According to r2SCAN with HSE06 band edges, O-site C (C_{O}) in Th₂O(PO₄)₂ (#64) (Wyckoff position 16g (0.17, 0.18, 0.42), chemical potential limit giving the lowest defect formation energy) (remark: further charges may be stable) has a formation energy in the +4 charge state with the Fermi level at the valence band maximum of -4.95 eV, a formation energy in the +3 charge state with the Fermi level at the valence band maximum of -2.81 eV, a formation energy in the +2 charge state with the Fermi level at the valence band maximum of -1.37 eV, a formation energy in the +1 charge state with the Fermi level at the valence band maximum of 1.31 eV, a formation energy in the 0 charge state with the Fermi level at the valence band maximum of 4.66 eV and a formation energy in the -1 charge state with the Fermi level at the valence band maximum of 8.23 eV.
At the r2SCAN with HSE06 band edges level, O-site F (F_{O}) in Ca₂PtSnO₆ (#14) (4e (0.14, 0.2, 0.45), under optimal growth conditions for forming this defect) (remark: further charges may be stable) shows a formation energy in the +1 charge state with the Fermi level at the valence band maximum of 0.09 eV and a formation energy in the 0 charge state with the Fermi level at the valence band maximum of 2.03 eV.
According to r2SCAN+rVV10 with HSE06 band edges, Al vacancy in InAl4Sb5 (Imm2) (site 4d at 0 0.4 1.0, in the growth that favours it most) (remark: further charges may be stable) has a formation energy in the +1 charge state with the Fermi level at the valence band maximum of 1.70 eV, a formation energy in the 0 charge state with the Fermi level at the valence band maximum of 2.30 eV, a formation energy in the -1 charge state with the Fermi level at the valence band maximum of 2.85 eV, a formation energy in the -2 charge state with the Fermi level at the valence band maximum of 3.49 eV and a formation energy in the -3 charge state with the Fermi level at the valence band maximum of 4.18 eV.
According to r2SCAN+rVV10 with HSE06 band edges, Ca on the Ba site (Ca_{Ba}) in BaCa₅Te₆ (#12) (defect formation energy minimized over growth conditions) (remark: Its formation energy is below zero at every Fermi level, so either the crystal takes up this defect in bulk, or a competing phase that would limit it isn't listed) has a formation energy in the 0 charge state with the Fermi level at the valence band maximum of -0.34 eV.
At the r2SCAN with HSE06 band edges level, O-site N (N_{O}) in tausonite (SrTiO₃) (defect formation energy minimized over growth conditions) (remark: The perfect crystal gains by a distortion that a defect or a carrier set off in another calculation, so it is probably unstable at 0 K, and these numbers are for the undistorted form) shows a formation energy in the +3 charge state with the Fermi level at the valence band maximum of -2.11 eV, a formation energy in the +2 charge state with the Fermi level at the valence band maximum of -1.02 eV, a formation energy in the 0 charge state with the Fermi level at the valence band maximum of 2.14 eV and a formation energy in the -1 charge state with the Fermi level at the valence band maximum of 3.55 eV.
According to r2SCAN+rVV10 with HSE06 band edges, a Cl self-interstitial (Clᵢ) in Tb₂SiCl₂ (#164) (defect formation energy minimized over growth conditions) has a formation energy in the 0 charge state with the Fermi level at the valence band maximum of 2.19 eV and a formation energy in the -1 charge state with the Fermi level at the valence band maximum of 2.22 eV.
According to r2SCAN with HSE06 band edges, Hg on Cu's site in Cu2HgO4 (I41/a) (in equilibrium with the phases into which the crystal would decompose) has a formation energy in the +1 charge state with the Fermi level at the valence band maximum of 0.45 eV, a formation energy in the 0 charge state with the Fermi level at the valence band maximum of 1.60 eV and a formation energy in the -1 charge state with the Fermi level at the valence band maximum of 3.79 eV.
At the r2SCAN with HSE06 band edges level, Sb-site N (N_{Sb}) in half-Heusler TmPtSb (defect formation energy minimized over growth conditions) (remark: further charges may be stable) shows a formation energy in the -1 charge state with the Fermi level at the valence band maximum of 4.79 eV, a formation energy in the -2 charge state with the Fermi level at the valence band maximum of 5.26 eV and a formation energy in the -3 charge state with the Fermi level at the valence band maximum of 6.33 eV.
According to r2SCAN with HSE06 band edges, C on O's site in Ba3(VO)2(PO4)4 (P-1) (site 2i at 0.05 0.48 0.13, in equilibrium with the phases into which the crystal would decompose) (remark: further charges may be stable) has a formation energy in the +1 charge state with the Fermi level at the valence band maximum of 3.60 eV.
At the r2SCAN+rVV10 with HSE06 band edges level, S on the Sn site (S_{Sn}) in α-SnS (#62) (defect formation energy minimized over growth conditions) (remark: further charges may be stable) shows a formation energy in the +2 charge state with the Fermi level at the valence band maximum of 2.25 eV, a formation energy in the +1 charge state with the Fermi level at the valence band maximum of 2.42 eV, a formation energy in the 0 charge state with the Fermi level at the valence band maximum of 2.20 eV, a formation energy in the -1 charge state with the Fermi level at the valence band maximum of 2.75 eV and a formation energy in the -2 charge state with the Fermi level at the valence band maximum of 3.23 eV.
At the r2SCAN with HSE06 band edges level, O-site N (N_{O}) in Lu₃Ga₅O₁₂ (#230) (defect formation energy minimized over growth conditions) shows a formation energy in the +3 charge state with the Fermi level at the valence band maximum of -1.50 eV, a formation energy in the +2 charge state with the Fermi level at the valence band maximum of -0.55 eV, a formation energy in the +1 charge state with the Fermi level at the valence band maximum of 1.10 eV, a formation energy in the 0 charge state with the Fermi level at the valence band maximum of 2.77 eV and a formation energy in the -1 charge state with the Fermi level at the valence band maximum of 5.20 eV.
According to r2SCAN+rVV10 with HSE06 band edges, Sn on Bi's site in rhombohedral BiI3 (R-3) (in equilibrium with the phases into which the crystal would decompose) has a formation energy in the +1 charge state with the Fermi level at the valence band maximum of -0.26 eV, a formation energy in the 0 charge state with the Fermi level at the valence band maximum of 0.63 eV and a formation energy in the -1 charge state with the Fermi level at the valence band maximum of 1.99 eV.
According to r2SCAN with HSE06 band edges, Cu-site Pm (Pm_{Cu}) in MgCuP (#62) (defect formation energy minimized over growth conditions) (remark: further charges may be stable) has a formation energy in the +2 charge state with the Fermi level at the valence band maximum of 4.55 eV, a formation energy in the +1 charge state with the Fermi level at the valence band maximum of 4.85 eV and a formation energy in the 0 charge state with the Fermi level at the valence band maximum of 5.34 eV.
According to r2SCAN with HSE06 band edges, Si-site P (P_{Si}) in La₂Si₂O₇ (#12) (defect formation energy minimized over growth conditions) has a formation energy in the +1 charge state with the Fermi level at the valence band maximum of -2.86 eV and a formation energy in the -1 charge state with the Fermi level at the valence band maximum of 6.80 eV.
According to r2SCAN with HSE06 band edges, Y-site Zr (Zr_{Y}) in Y₃ScO₆ (#36) (8b site (0.2, 0.39, 0.05), under growth conditions most favorable to the defect) has a formation energy in the +1 charge state with the Fermi level at the valence band maximum of -3.97 eV, a formation energy in the 0 charge state with the Fermi level at the valence band maximum of 0.53 eV and a formation energy in the -1 charge state with the Fermi level at the valence band maximum of 5.81 eV.
At the r2SCAN+rVV10 with HSE06 band edges level, N vacancy in C10H8Dy2N4O14S (C2/c) (site 8f at 0.11 0.29 0.11, in equilibrium with the phases into which the crystal would decompose) shows a formation energy in the +1 charge state with the Fermi level at the valence band maximum of 2.60 eV, a formation energy in the 0 charge state with the Fermi level at the valence band maximum of 3.54 eV and a formation energy in the -1 charge state with the Fermi level at the valence band maximum of 6.92 eV.
At the r2SCAN+rVV10 with HSE06 band edges level, a missing Ba atom (v_{Ba}) in Ba₂GeTe₂Se₂ (#11) (2e (0.23, 0.25, 0.56), under optimal growth conditions for forming this defect) shows a formation energy in the +2 charge state with the Fermi level at the valence band maximum of 1.98 eV, a formation energy in the 0 charge state with the Fermi level at the valence band maximum of 1.95 eV, a formation energy in the -1 charge state with the Fermi level at the valence band maximum of 2.02 eV and a formation energy in the -2 charge state with the Fermi level at the valence band maximum of 2.62 eV.
At the r2SCAN with HSE06 band edges level, S-site O (O_{S}) in beta-LaS₂ (Wyckoff 8d, x = 0.13, y = 0.57, z = 0.24, optimal growth conditions for forming this defect) shows a formation energy in the +2 charge state with the Fermi level at the valence band maximum of 1.94 eV, a formation energy in the +1 charge state with the Fermi level at the valence band maximum of 1.21 eV and a formation energy in the 0 charge state with the Fermi level at the valence band maximum of 1.31 eV.
At the r2SCAN+rVV10 with HSE06 band edges level, a missing Bi atom (v_{Bi}) in Bi₂WO₄(TeO₃)₂ (#15) (defect formation energy minimized over growth conditions) (remark: further charges may be stable) shows a formation energy in the +2 charge state with the Fermi level at the valence band maximum of 3.44 eV, a formation energy in the +1 charge state with the Fermi level at the valence band maximum of 3.85 eV, a formation energy in the 0 charge state with the Fermi level at the valence band maximum of 5.00 eV, a formation energy in the -1 charge state with the Fermi level at the valence band maximum of 5.87 eV and a formation energy in the -3 charge state with the Fermi level at the valence band maximum of 7.91 eV.
At the r2SCAN+rVV10 with HSE06 band edges level, Cu on Zn's site in stannite Cu2ZnSiTe4 (I-42m) (in the growth that favours it most) shows a formation energy in the 0 charge state with the Fermi level at the valence band maximum of 0.29 eV and a formation energy in the -1 charge state with the Fermi level at the valence band maximum of 0.33 eV.
At the r2SCAN with HSE06 band edges level, a missing Al atom (v_{Al}) in Sr₃Al₂P₄ (#15) (defect formation energy minimized over growth conditions) (remark: further charges may be stable) shows a formation energy in the +3 charge state with the Fermi level at the valence band maximum of 0.71 eV, a formation energy in the +2 charge state with the Fermi level at the valence band maximum of 1.32 eV, a formation energy in the +1 charge state with the Fermi level at the valence band maximum of 1.56 eV, a formation energy in the 0 charge state with the Fermi level at the valence band maximum of 2.79 eV, a formation energy in the -1 charge state with the Fermi level at the valence band maximum of 3.50 eV and a formation energy in the -3 charge state with the Fermi level at the valence band maximum of 5.22 eV.
According to r2SCAN with HSE06 band edges, Ga-site Co (Co_{Ga}) in BaGa₂Ge₂O₈ (#14) (4e (0.43, 0.08, 0.73), under optimal growth conditions for forming this defect) (remark: further charges may be stable) has a formation energy in the -1 charge state with the Fermi level at the valence band maximum of 4.28 eV.
According to r2SCAN with HSE06 band edges, Zn-site Al (Al_{Zn}) in spinel ZnGa₂O₄ (defect formation energy minimized over growth conditions) (remark: further charges may be stable) has a formation energy in the +1 charge state with the Fermi level at the valence band maximum of -3.43 eV and a formation energy in the 0 charge state with the Fermi level at the valence band maximum of 0.94 eV.
At the r2SCAN with HSE06 band edges level, F-site S (S_{F}) in KBOF₂ (#14) (4e (0.09, 0.72, 0.37), under optimal growth conditions for forming this defect) shows a formation energy in the 0 charge state with the Fermi level at the valence band maximum of 2.18 eV and a formation energy in the -1 charge state with the Fermi level at the valence band maximum of 6.04 eV.
According to r2SCAN with HSE06 band edges, Cu-site Mg (Mg_{Cu}) in Cu₂HgSiSe₄ (#31) (defect formation energy minimized over growth conditions) (remark: further charges may be stable) has a formation energy in the +1 charge state with the Fermi level at the valence band maximum of -0.08 eV and a formation energy in the 0 charge state with the Fermi level at the valence band maximum of 0.95 eV.
According to r2SCAN with HSE06 band edges, H at an interstitial site (Hᵢ) in aragonite-type PbCO₃ (defect formation energy minimized over growth conditions) has a formation energy in the +1 charge state with the Fermi level at the valence band maximum of -1.37 eV and a formation energy in the -1 charge state with the Fermi level at the valence band maximum of 4.59 eV.
According to r2SCAN+rVV10 with HSE06 band edges, Cd-site Li (Li_{Cd}) in HgCd₂SeS₂ (#36) (defect formation energy minimized over growth conditions) (remark: further charges may be stable) has a formation energy in the +1 charge state with the Fermi level at the valence band maximum of 0.96 eV and a formation energy in the -1 charge state with the Fermi level at the valence band maximum of 1.07 eV.
At the r2SCAN with HSE06 band edges level, a missing O atom (v_{O}) in Mg₂CdO₃ (#164) (2d (1/3, 2/3, z) with z = 0.81, growth limit where the defect's ΔHf is lowest) (remark: further charges may be stable) shows a formation energy in the +2 charge state with the Fermi level at the valence band maximum of -2.69 eV, a formation energy in the +1 charge state with the Fermi level at the valence band maximum of -0.61 eV and a formation energy in the 0 charge state with the Fermi level at the valence band maximum of 1.78 eV.
According to r2SCAN with HSE06 band edges, Al-site Si (Si_{Al}) in AlN (#225) (defect formation energy minimized over growth conditions) has a formation energy in the +1 charge state with the Fermi level at the valence band maximum of -1.02 eV and a formation energy in the -1 charge state with the Fermi level at the valence band maximum of 9.70 eV.
At the r2SCAN with HSE06 band edges level, Ir on Ge's site in zinc-blende GeSi (F-43m) (in the growth that favours it most) shows a formation energy in the +1 charge state with the Fermi level at the valence band maximum of 1.65 eV, a formation energy in the 0 charge state with the Fermi level at the valence band maximum of 1.92 eV, a formation energy in the -2 charge state with the Fermi level at the valence band maximum of 3.83 eV and a formation energy in the -3 charge state with the Fermi level at the valence band maximum of 5.26 eV.
At the r2SCAN with HSE06 band edges level, Sc on the Ba site (Sc_{Ba}) in BaAgScS₃ (#62) (defect formation energy minimized over growth conditions) (remark: further charges may be stable) shows a formation energy in the +2 charge state with the Fermi level at the valence band maximum of 0.96 eV, a formation energy in the +1 charge state with the Fermi level at the valence band maximum of 0.76 eV and a formation energy in the 0 charge state with the Fermi level at the valence band maximum of 2.38 eV.
At the r2SCAN with HSE06 band edges level, H at an interstitial site (Hᵢ) in perovskite SrHfS₃ (defect formation energy minimized over growth conditions) shows a formation energy in the +1 charge state with the Fermi level at the valence band maximum of -0.28 eV and a formation energy in the -1 charge state with the Fermi level at the valence band maximum of 4.03 eV.